First-principles data

With r²SCAN, we obtain for CdNiHf2O7 (space group Cmcm) a total magnetic moment per formula unit of 0.00 μB.